r2SCAN meta-GGA gives CaRuN3 (P2/m) a magnetic moment of 0.00 μB/atom.
DFT (PBEsol) gives Ag2RuBr6 (Fm-3m) (constrained to the K2RuBr6 lattice) a magnetic moment of 0.22 μB/atom.
r2SCAN meta-GGA predicts that Sc4V2Ge3C3 (C2/c) has a magnetic moment of 0.00 μB/atom.
r2SCAN meta-GGA predicts that Co3B2 (C2/m) (remark: the magnetic order is undecided) has a magnetic moment of 0.53 μB/atom.
r2SCAN meta-GGA predicts that Ti3Ta3Pt2 (Pmm2) has a magnetic moment of 0.00 μB/atom.
r2SCAN meta-GGA predicts that V10Ga6C (P-31m) has a magnetic moment of 0.03 μB/atom.
r2SCAN+U predicts that K2V2O5 (C2/m) has a magnetic moment of 0.00 μB/atom.
r2SCAN+rVV10 gives Ti3GeO8 (C222) a magnetic moment of 0.00 μB/atom.
PBE+U gives barium nickel tantalate (Ba3NiTa2O9) (P-3m1) (remark: in its own antiferromagnetic order) a magnetic moment of 0.00 μB/atom.
r2SCAN meta-GGA predicts that Ba2Pb2Cu2TaO8Cl (P4/mmm) has a magnetic moment of 0.00 μB/atom.
r2SCAN meta-GGA gives WCo7 (Fm-3m) a magnetic moment of 1.11 μB/atom.
r2SCAN+rVV10 gives La8As3P4 (C2/m) a magnetic moment of 0.09 μB/atom.
HSE06 hybrid DFT predicts that YTiSe (P4/nmm) has a magnetic moment of 0.29 μB/atom.
r2SCAN+U+rVV10 gives Rb2MnBr4 (I4/mmm) a magnetic moment of 0.00 μB/atom.
r2SCAN+rVV10 predicts that potassium tetraselenotungstate (K2WSe4) (Pnma) has a magnetic moment of 0.00 μB/atom.
r2SCAN meta-GGA gives Na2AlNiO4 (P2/m) (remark: not the ground state) a magnetic moment of 0.00 μB/atom.
r2SCAN meta-GGA predicts that TiCo4Rh (F-43m) has a magnetic moment of 1.13 μB/atom.
r2SCAN50 gives Cs2InCrCl6 (Fm-3m) (constrained to the Cs2InCrBr6 lattice) a magnetic moment of 0.30 μB/atom.
HSE12 predicts that MgV2ZrO6 (R3) (ferromagnetic (0001) planes stacked antiferromagnetically) has a magnetic moment of 0.00 μB/atom.
HSE06 hybrid DFT predicts that Cu4Mo5O17 (P-1) has a magnetic moment of 0.00 μB/atom.
r2SCAN+rVV10 predicts that Tl3Y2PuSe6 (C2/m) has a magnetic moment of 0.42 μB/atom.
r2SCAN meta-GGA gives AcPtGeO6 (P312) a magnetic moment of 0.11 μB/atom.
r2SCAN+U predicts that 6H-Ba3FeRu2O9 has a magnetic moment of 0.00 μB/atom.
r2SCAN+U+rVV10 predicts that Cs2SrCrI6 (C2/m) has a magnetic moment of 0.40 μB/atom.